(100) silicon diselenide surface in P2₁/c, top layer 2 Se, then Si, from the bulk band edges | r2SCAN+rVV10 | surface electron affinity 3.44 eV
GaSe₂ (gallium selenide) in P1 | HSE06 with spin–orbit coupling | undoped Seebeck coefficient with scattering by density of states (900 K) -816 μV/K